BiSbSe3 [Cm], freestanding sheet, 1 layer by PBE+D3(BJ) → cleavage energy 0.41 J/m2
PtB (platinum monoboride) [I4/mmm] by PBE → net magnetization 0.00 μB per atom
L12 Co3Ta by MACE-MPA-0 (machine-learned potential) (remark: without LO-TO splitting) → highest phonon wavenumber at q = 0 (without LO–TO splitting) 231 1/cm
Ni3Re2Si [P63/mmc] by r²SCAN → mass density 13.79 g/cm3, energy relative to competing phases 60 meV per atom, cohesion energy 5.88 eV atom⁻¹, density of states at the Fermi level 0.70 per eV per atom
Ag2F9 [P2/m] by PBE → E_form -0.69 eV atom⁻¹
AlRuN2 [P-4m2] by optB88-vdW → mean density of states in a window of roughly ±0.2 eV centred on EF 0.689 states/eV per atom, mean magnitude of the group velocity on the Fermi surface 2.427 10⁵ m/s, spin polarization near the Fermi level -55.56 %, largest local magnetic moment (spin contribution) 0.375 μB
B2 RuSc, -1% biaxial strain in the (001) plane by PET-MAD-S 1.6 (machine-learned potential) (remark: without LO-TO splitting) → highest phonon wavenumber at q = 0 (without LO–TO splitting) 214 1/cm
SrAs2 [P21/m] by HSE06 → mass density 5.09 g/cm3